LuPo (Fm3̄m, no. 225) | r2SCAN (remark: doubtful) | computed band gap: 0.00 eV